Compound; Symmetry; System; Theory; Remark; Result
Sc2TaCo5B2; P4/mbm; -; DFT-r2SCAN; -; DOS(E_F) 0.30 per eV per atom
Ca2MoNi3P4; P-4m2; -; DFT-r2SCAN; -; "Ca 3d contribution to N(E_F) in states per eV per Ca atom 0.15; Mo 4d contribution to N(E_F) in states per eV per Mo atom 0.67; Ni 3d contribution to N(E_F) in states per eV per Ni atom 0.30; P 3p contribution to N(E_F) in states per eV per P atom 0.15"
Zr2CuAl3; Cm; -; DFT-r2SCAN; -; enthalpy of formation -0.5 eV atom⁻¹
Cr3O4; I4_1/amd; at 300 K; r2SCAN+U; -; "wavenumber below which modes carry 50% of the heat in a polycrystal with 100 nm grains 134 1/cm; wavenumber below which modes carry 90% of the heat in a polycrystal with 100 nm grains 271 1/cm"
SrMg2As2; P-3m1; Mg_{Sr} center, in the growth that favours it most; r2SCAN+rVV10 with HSE06 band edges; -; midgap formation energy 0.58 eV
Ca3Fe2Zr2SiO12; I41/acd; (101) surface; DFT-r2SCAN; may be polar; γ_surf 1.6 J/m^2
Ta2Cr; I4/mmm; -; DFT-PBEsol; -; lowest zone-center optical phonon frequency (negative if imaginary) 134.9 1/cm
SrPF; Cmcm; -; DFT-HSE06; -; calculated bandgap energy 0.0 eV
AuAlTeSe; P4mm; -; rev-vdW-DF2; -; DOS within ~0.2 eV of E_F 0.235 states/eV per atom
LiRa2IO6; Fm-3m; -; r2SCAN+SOC; -; "spin-orbit split-off energy 0.018 eV; hole-band spin splitting 0.00 meV; valence-band spin-splitting constant 0.00 eV Å; spin splitting Δ_CB 0.00 meV; conduction-band spin-splitting constant α 0.00 eV Å"
V6Mo; C2/m; -; DFT-r2SCAN; -; "V 3d contribution to N(E_F) in states per eV per V atom 1.18; Mo 4d contribution to N(E_F) in states per eV per Mo atom 0.42"
Zn3BeO4; I-42m; -; DFT-r2SCAN; -; highest infrared-active longitudinal optical mode frequency 789 1/cm